Calculations on KRb2Sc3Te6 in Cm with PET-OMat-S (machine-learned potential) yield a GH of 16.64 GPa, a Young's modulus (Voigt–Reuss–Hill average) of 41.89 GPa, a largest normal-mode wavenumber at the simulation cell's Brillouin-zone center of 228.2 cm-1, a mixing enthalpy with respect to R3m RbScTe2 and R3m KScTe2 of 1.905 meV per atom, a Poisson's ratio (Voigt–Reuss–Hill average) of 0.259 and a vL (polycrystal) of 3.382 km s⁻¹. With r2SCAN shifted to the HSE06 gap, we obtain for Sr2FeN2 in P-1 a long-wavelength refractive index of 2.54, a high-frequency dielectric constant of 6.45, a n(589 nm) of 3.03, a double refraction at long wavelengths of 0.204, a birefringence value (Δn) at λ = 589 nm of 0.679 and a direct absorption edge (α = 1 μm⁻¹) of 1.96 eV. With r2SCAN+rVV10 with HSE06 band edges, we obtain for Pnma GdAlO3(001) on P3221 SiO2(10-10) (remark: 4f levels left out) a valence-band edge of the film above that of the substrate of 1.51 eV and a conduction-band edge of the film above that of the substrate of 0.48 eV. With SCAN, we obtain for KBrF2 in R-3m, rhombohedral an electron effective mass of 1.06 m_0. Calculations on Ca7SeCl12 in R-3, rhombohedral with r2SCAN+rVV10 yield a VB1–VB2 splitting of 0.00 eV. Calculations on CdBeSe2 in I-42d, tetragonal with DFT (r2SCAN) yield a compression modulus of 64 GPa. Calculations on Fe3Co2Ga3 in R3m, rhombohedral with DFT (r2SCAN) yield a maximum on-site magnetic moment of 2.93 μB, a saturation magnetic polarisation Js of 1.19 T, an absolute spin polarisation at the Fermi level of 41 % and an energy of the lowest non-ferromagnetic order relative to the ferromagnetic state of 12 meV per magnetic atom. With r2SCAN+rVV10, we obtain for Ag2InPaI8 in P-1, triclinic a main component Vzz of the EFG tensor at Ag of -6.66 ×10²¹ V/m², an asymmetry parameter η of the Ag EFG tensor of 0.98, a main component Vzz of the EFG tensor at In of -4.67 ×10²¹ V/m², an asymmetry parameter η of the In EFG tensor of 0.69, an abs(CQ) for In of 87.2 MHz and a highest NQR transition frequency for In of 14.0 MHz. Calculations on Mn2VS6 in C2/m with r2SCAN+rVV10 yield an energy per unit area required to peel a layer from the bulk of 20.4 meV Å⁻², an energy per atom required to isolate a layer from the bulk of 63 meV per atom, an exfoliation energy E_exf referenced to a more stable stacking sequence of 21.1 meV Å⁻², a Fermi-level DOS of the isolated layer of 0.43 per eV per atom and a monolayer WF of 6.01 eV. Calculations on a Ta-on-Li antisite defect (Ta_{Li}) in Li7TaO6 in R3, rhombohedral (crystallographic site 3a located at 0, 0, 0) with DD-RSH-CAM yield a trap level Et − Ev (-/2-) of 7.42 eV and a trap depth Ec − Et (-/2-) of 0.76 eV. Calculations on Na3Y3MoO8 in C2/m, monoclinic with r2SCAN+U yield a hole effective mass mh* at 9° from the (001) normal of 33 m_0. Calculations on substitutional Hg on the Al site (Hg_{Al}) in Sr3Al2Ge4 in C2/m, monoclinic (1 in every 6 substituted) with MS0 (remark: doubtful: it includes the strain energy of another functional's geometry) yield a substitutional energy of 0.31 eV. Calculations on Sr2AgSb in Amm2, orthorhombic with r2SCAN+rVV10 yield a resistivity–mean free path product along the worst axis of 418 ×10⁻¹⁶ Ω m². Calculations on NaSc3S4 in P63mc, hexagonal with r2SCAN+rVV10, from the optical spectrum yield a ħω_p (Drude) of 2.36 eV. With r2SCAN with HSE06 band edges, we obtain for a Zn vacancy (V_{Zn}) in ZnP2S6 in C2/c, monoclinic (remark: further charges may be stable) a trap level Et − Ev (2+/0) of 0.72 eV, a trap depth Ec − Et (2+/0) of 2.33 eV, a trap level Et − Ev (0/2-) of 1.23 eV and a trap depth Ec − Et (0/2-) of 1.82 eV. Calculations on substitutional Pb on the In site (Pb_{In}) (site 3 of 4) in In4NP2As in P1, triclinic (1 in every 16 substituted) with AM05 (remark: doubtful: the moment doesn't fit the electron count, so bands are partly filled on this k-mesh) yield a calculated largest energy gap near the Fermi level of 0.691 eV and a calculated energy separation between the highest filled and lowest empty states of 0.000 eV. With r2SCAN+U, we obtain for Ac2ZnCrO6 in P4/mmm, tetragonal an energy separation to the next valence band of the same spin of 0.55 eV. Calculations on SmGdCrNiSi4 in Pmmn with DFT (r2SCAN) yield a compression modulus of 111 GPa. With r2SCAN + spin-orbit coupling, we obtain for tellurantimony (Sb2Te3) (remark: The undoped crystal's own electrons and holes change the coefficient by 10 μV/K or more up to 10¹⁸ per cm³ at 300 K, up to 10¹⁹ at 600 K and up to 10²⁰ at 900 K, and the second set's often at heavier doping and lower temperature too. Those values hang on the gap, and on giving electrons and holes the same relaxation time. r2SCAN usually makes a gap too narrow. HSE06 gives these bands a gap of 0.04 eV) an intrinsic σ/τ at 300 K of 0.21 ×10¹⁸ per Ω m s, an intrinsic σ/τ at 600 K of 2.0 ×10¹⁸ per Ω m s and an intrinsic σ/τ at 900 K of 5.5 ×10¹⁸ per Ω m s. With DFT (r2SCAN), we obtain for the (110) surface of LaYPdCu in F-43m (5.0 Å film) a surface energy σ of 0.83 J m⁻². Calculations on a neutral He vacancy (V_{He}) in double perovskite CaHe2ZrF6 (40-atom cell, μi = μi(pure element)) with DFT (r2SCAN) yield a formation enthalpy of 0.01 eV. With r2SCAN+rVV10, we obtain for amorphous Hf60Al20Zr14Si6 oxynitride with 49% N (remark: a learned potential made the glass) a harmonic cV at 100 K of 0.122 kJ/(kg K), a harmonic cV at 150 K of 0.184 kJ/(kg K), a harmonic cV at 200 K of 0.234 kJ/(kg K), a harmonic cV at 250 K of 0.274 kJ/(kg K), a harmonic cV at 300 K of 0.304 kJ/(kg K) and a harmonic cV at 400 K of 0.344 kJ/(kg K). With DFT (r2SCAN), we obtain for La6Zn2Ga in Fmmm, orthorhombic an elastic tensor component C11 of 70.4 GPa, an elastic tensor component C12 of 26.3 GPa, an elastic tensor component C13 of 23.3 GPa, an elastic tensor component C22 of 47.0 GPa, an elastic tensor component C23 of 26.2 GPa and an elastic tensor component C33 of 69.4 GPa. Calculations on YCo3Ge2 in P6/mmm, hexagonal with DFT (r2SCAN) yield a 4p-projected electron count per Ge site in the occupied bands of 3.0 and a Ge 4p-band center vs. EF (occupied states) of -4.00 eV.